## Cs2BaPtO4 (space group I-4m2)
HSE03 results
unit cell volume (Z = 2): 327.7 Å³
volume per atom: 20.48 Å³

## Zn$_3$P$_2$S$_8$ (space group #118)
r2SCAN-L results
unit cell volume (26 atoms): 557.4 Å³
volume per atom: 21.44 Å³